Calculated properties

## MgGaRhO4 (space group Imma, No. 74)
r2SCAN + spin-orbit coupling results
remark: The undoped crystal's own electrons and holes change the coefficient by 10 μV/K or more up to 10¹⁸ per cm³ at 900 K, and the second set's often at heavier doping and lower temperature too. Those values hang on the gap, and on giving electrons and holes the same relaxation time. r2SCAN usually makes a gap too narrow. HSE06 gives these bands a gap of 2.60 eV
relaxation-time-normalized electrical conductivity of the undoped crystal at 600 K: 0.00015 ×10¹⁸ per Ω m s
relaxation-time-normalized electrical conductivity of the undoped crystal at 900 K: 0.0091 ×10¹⁸ per Ω m s